Simulation summary

r²SCAN run on Al3Pd4MgSr2 [P-4m2] finished: abs. cross section per particle volume (small sphere in water, 400–700 nm) = 38 μm²/μm³, abs. cross section per particle volume (small sphere in water, 700–1350 nm) = 3.7 μm²/μm³
r²SCAN+rVV10 with HSE06 band edges run on 1L-GaSe/1L-SnSe2 (remark: this method failed a lab check: barrier for holes) finished: ΔE_v (bottom layer relative to the top layer) = -0.140 eV